[DFT (r2SCAN)] MgHf2In3 (P2/m): conventional cell volume (Z = 1) = 127.9 Å³, volume per atom = 21.31 Å³
[DFT (LDA)] Ru3Ga (Fm-3m): volume of the unit cell = 213.7 Å³, number of atoms in the cell = 16
[rVV10] T1-pentamolybdenum trisilicide: cell volume V = 469.1 Å³, number of formula units Z = 4, volume per atom = 14.66 Å³
[AM05] TaZrCN (P6_3mc): conventional cell volume (8 atoms) = 92.98 Å³